{"compound": "MgAg2PbS4", "space_group": "P-42m, tetragonal", "method": "r2SCAN", "cell volume (Z = 1) [Å³]": 196.4}
{"compound": "Y5Mn3Sb8", "space_group": "R-3m, rhombohedral", "method": "r2SCAN", "cell volume V (hexagonal axes, 48 atoms) [Å³]": 1322}
{"compound": "cavoite (CaV3O7)", "method": "r2SCAN+U", "conventional cell volume [Å³]": 573.8, "number of formula units Z": 4}
{"compound": "In2SbAs", "space_group": "P-4m2", "method": "RPBE", "unit-cell volume (4 atoms) [Å³]": 135.2}
{"compound": "VCo", "space_group": "Pm-3m, cubic", "method": "r2SCAN", "unit-cell volume (Z = 1) [Å³]": 24.10, "volume per atom [Å³]": 12.05}
{"compound": "CrNiSi2", "space_group": "Pbam", "method": "r2SCAN", "unit cell volume [Å³]": 582.7, "number of atoms in the cell": 48}
{"compound": "wolframite-type MgWO4", "space_group": "P2/c", "method": "r2SCAN0", "unit cell volume [Å³]": 128.6, "number of atoms in the cell": 12, "volume per atom [Å³]": 10.72}
{"compound": "In4AsN3", "space_group": "Pm-3m, cubic", "method": "SevenNet-0 (machine-learned potential)", "unit cell volume [Å³]": 134.2, "number of formula units Z": 1}
{"compound": "CsBe4P2As", "space_group": "P4/mmm, tetragonal", "method": "PBEsol", "unit cell volume (8 atoms) [Å³]": 137.7}
{"compound": "BeCN2", "space_group": "Cc, monoclinic", "method": "r2SCAN", "volume of the conventional unit cell (16 atoms) [Å³]": 116.3, "volume per atom [Å³]": 7.270}
{"compound": "Sr3TiPbO7", "space_group": "I4mm, tetragonal", "method": "MACE-MPA-0+D3(BJ) (machine-learned potential)", "volume of the unit cell (24 atoms) [Å³]": 347.8}
{"compound": "Al4GeO8", "space_group": "C2/m, monoclinic", "method": "revPBE+D3", "unit-cell volume (26 atoms) [Å³]": 262.1}